DFT results

| Crystal | Symmetry | Case | Theory | Remark | net spin moment [μB/atom] |
|---|---|---|---|---|---|
| MnNp₂I₈ | No. 12 | - | r2SCAN+U+rVV10 | - | 1.2 |
| rock-salt LiF | - | - | r2SCAN+rVV10 | - | 0.0 |
| ordered PrTe₀.₇₅Se₀.₂₅ | No. 221 | - | r2SCAN+rVV10 | 4f moments left out | 0.0 |
| FeTi₂O₅ | No. 63 | - | r²SCAN | - | 0.0 |
| Y₂CoNi₃P₄ | No. 115 | - | r²SCAN | - | 0.1 |
| Ni3SnTe4 | R-3m | - | r2SCAN+rVV10 | - | 0.0 |
| Ba₂YbReO₆ | No. 225 | - | r²SCAN | - | 0.0 |
| Ba2Co2ClF7 | P21/m | - | r2SCAN+U | - | 0.0 |
| V₅Au | No. 65 | - | r²SCAN | - | 0.0 |
| KCoO₂ | No. 129 | +2% equibiaxial strain in (001), other strain components zero | LDA+U | not the ground state | 1.0 |
| NiCoSb₂S₂ | No. 4 | - | r²SCAN | - | 0.2 |
| CuBi₂PtO₆ | No. 146 | - | r²SCAN | - | 0.1 |
| BiCrCl6 | C2 | spins parallel | LDA+U | - | 0.4 |
| RbTlPuCl₆ | No. 163 | - | r2SCAN+rVV10 | - | 0.4 |
| Cs | No. 229 | - | revTPSS | - | 0.0 |
| Mo₃Ge₂ | No. 213 | - | r²SCAN | - | 0.0 |